Calculated properties

compound	symmetry	case	method	remark	result
Pb4Zr3TiO12	Pm	-	GW (G₀W₀@r2SCAN)	-	QP renormalization factor Z_VBM 0.77; renormalisation factor Z at the conduction-band minimum 0.82; calculated energy gap including spin-orbit interaction 4.06 eV
triclinic MoO3	P-1	-	r2SCAN	-	highest polar longitudinal optical phonon frequency 1012 cm⁻¹
hexagonal WEu3O6Cl3	P63/m	-	r2SCAN	-	2p-projected electron count per O site in the occupied bands 4.8; band center ε_2p − E_VBM of occupied O states -2.41 eV; 3p-projected electron count per Cl site in the occupied bands 5.4; band center ε_3p − E_VBM of occupied Cl states -1.56 eV
monoclinic GaZn2La8	C2/m	-	r2SCAN	-	⟨q_Bader⟩(La) 0.54 e; ⟨q_Bader⟩(Zn) -1.31 e; ⟨q_Bader⟩(Ga) -1.73 e
RuIrO4	Cmmm	-	r2SCAN	-	44 component of the elastic stiffness tensor in Voigt notation 109 GPa; 55 component of the elastic stiffness tensor in Voigt notation 127 GPa; 66 component of the elastic stiffness tensor in Voigt notation 28.5 GPa
monoclinic MgPbSSe	C2/m	-	TASK	-	calculated band-gap energy 1.88 eV
Ba5Nb2O10	Cmc21	holes	r2SCAN with spin–orbit coupling	The holes are so heavy that they may hop rather than move in bands, which the calculation assumes	Seebeck coefficient α for a doping density of 1e+18/cm³ at 900 K 872 μV/K; Seebeck coefficient α for a doping density of 1e+19/cm³ at 900 K 674 μV/K; Seebeck coefficient α for a doping density of 1e+20/cm³ at 900 K 476 μV/K; Seebeck coefficient α for a doping density of 1e+21/cm³ at 900 K 279 μV/K
Rb2S3	Cmc21	-	r2SCAN+rVV10	-	electron mass parallel to the a-axis 0.33 m₀; electron effective mass along c 0.69 m₀; electron mass parallel to the b-axis 3.7 m₀